Formula  Symmetry  Theory  Isochoric heat capacity C_V at T = 50 K [J/(mol K)]  Isochoric heat capacity C_V at T = 100 K [J/(mol K)]  Isochoric heat capacity C_V at T = 200 K [J/(mol K)]  Isochoric heat capacity C_V at T = 298 K [J/(mol K)]  Isochoric heat capacity C_V at T = 600 K [J/(mol K)]  Isochoric heat capacity C_V at T = 1000 K [J/(mol K)]  measured
LaUO2Cl2  P4mm  r2SCAN+U  37.8  81.6  120.0  133.8  145.2  148.2  -
monoclinic Ba2 Hf3 S8  #12  r2SCAN+rVV10  96  188  273  299  317  322  -
rhombohedral Al3 Cr1 S6  #146  DFT-r2SCAN  23  92  182  215  240  246  -
Cs2PbO3  Cmcm  DFT-r2SCAN  62.4  92.4  120.6  133.8  145.2  148.2  -
cubic Co3 Cr4 La1 O12  #204  r2SCAN+U  28  114  274  366  458  484  -
monoclinic europium orthotantalate (EuTaO4)  #15  DFT-r2SCAN  20.4  51.6  93.0  115.2  138.6  145.2  -
orthorhombic Be1 O3 Zn2  #44  DFT-r2SCAN  15.0  39.0  80.4  106.8  136.2  144.6  -
Cu2(OH)3Cl  P21/m  r2SCAN+rVV10  28.8  63.9  110.7  140.4  179.1  195.3  -
Cu7Ag  Fm-3m  DFT-r2SCAN  56.0  132.0  178.4  189.6  196.8  198.4  -
cubic In6 O9 Pt1 Si2  #225  DFT-r2SCAN  77  178  293  351  416  436  -
rhombohedral In3 Te8 Y3 Zr1  #166  r2SCAN+rVV10  207  312  357  366  372  374  -
monoclinic Al1 Rb6 Sb3  #11  r2SCAN+rVV10  165  215  238  244  248  249  -
rhombohedral Ag2 Mn1 O6 Te1  #146  r2SCAN+U  47  90  154  192  232  243  -
BaZnB2O5  C2  DFT-r2SCAN  35.1  72.9  117.9  145.8  189.9  209.7  -
FeGa2S4  I-42m  DFT-r2SCAN  37.1  83.3  136.5  155.4  169.4  172.9  -
BaSr3Bi2O  I4mm  r2SCAN+rVV10  89.6  135.8  161.7  168.0  172.9  174.3  -
VPt8  I4/mmm  DFT-r2SCAN  88.2  168.3  207.9  216.9  222.3  224.1  -
Pd(BF4)F  P4/n  DFT-r2SCAN  35.0  69.3  106.4  127.4  156.8  167.3  -
hexagonal aluminum monoselenide (AlSe)  #194  r2SCAN+rVV10  13.4  25.8  39.6  44.6  48.4  49.4  -
hexagonal Al1 C3 Ta4  #194  DFT-r2SCAN  31.2  80.0  126.4  153.6  184.8  193.6  heat capacity = 185 J/(mol K) (β, ceramic, 298 K)
MgNiF5  P21/c  r2SCAN+U  19.6  59.5  114.8  140.7  164.5  170.8  -
ZrNiAl-type HfRuP  -  DFT-r2SCAN  19.5  41.4  61.2  68.1  72.9  74.1  -
tetragonal Cu1 O1 Sc1 Se1  #129  DFT-r2SCAN  26.4  52.8  77.2  87.2  96.0  98.4  -
SrCu6P2  P4/mmm  DFT-r2SCAN  71.1  142.2  194.4  209.7  220.5  223.2  -
monoclinic Bi2 Ca1 O8 Ru1  #10  DFT-r2SCAN  46  109  199  242  283  293  -
tetragonal Ba4 C2 Cu1 Li1 O10  #121  DFT-r2SCAN  88  189  284  333  400  428  -
cubic lutetium gallium garnet (Lu3Ga5O12)  #230  DFT-r2SCAN  56  154  300  380  462  484  -
trigonal As2 Pd3 S8  #164  r2SCAN+rVV10  81  162  254  287  315  321  -
orthorhombic Al1 Ca1 F1 O4 Sr2  #69  DFT-r2SCAN  32.4  90.0  152.1  181.8  210.6  219.6  -
orthorhombic Cd2 Se3 Zn1  #44  r2SCAN+rVV10  60.6  107.4  136.2  143.4  148.2  148.8  -
monoclinic Bi1 O6 Sc1 Sr2  #14  DFT-r2SCAN  39  99  172  205  236  245  -
triclinic As1 S4 Y1  #2  r2SCAN+rVV10  35.4  76.8  118.8  133.8  145.2  148.2  -